Calculated properties

compound; symmetry; functional; result
tetragonal TiLaNaO4; P4/nmm, tetragonal; r2SCAN+D3(BJ); "unit-cell volume (Z = 2) 182.9 Å³; volume per atom 13.07 Å³"
tetragonal FeAlCu2S4; I-4, tetragonal; SevenNet-l3i5 (machine-learned potential); conventional cell volume (Z = 2) 298.1 Å³
rhombohedral IrCo; R-3m, rhombohedral; r²SCAN; cell volume (hexagonal axes, Z = 3) 76.80 Å³
monoclinic Rb7CsTe4; Pm, monoclinic; SCAN+rVV10; "conventional cell volume 554.0 Å³; number of formula units Z 1"
tetragonal In8IrY2; P4/mmm, tetragonal; r²SCAN; "unit cell volume 258.6 Å³; number of formula units Z 1"
Sr2Pd4AgIn3; P-4m2; r²SCAN; cell volume V (10 atoms) 230.5 Å³
tetragonal WTl2O6; P42/mnm, tetragonal; r²SCAN; cell volume (Z = 2) 240.5 Å³
trigonal GaIn2P3; P3m1, trigonal; rSCAN; "cell volume (Z = 1) 143.0 Å³; volume per atom 23.83 Å³"
tetragonal Al4InN5; I4/m, tetragonal; GGA-PBEsol; "unit cell volume 184.6 Å³; number of formula units Z 2"
GeO2; I-4m2; PBE+D3(BJ); cell volume (Z = 8) 409.2 Å³
CsRb2YCl6; P21/c; r2SCAN+rVV10; "volume of the conventional unit cell 686.2 Å³; number of formula units Z 2"
tetragonal NbMnO5; P4/n, tetragonal; r2SCAN+rVV10; "volume of the unit cell 173.7 Å³; number of formula units Z 2"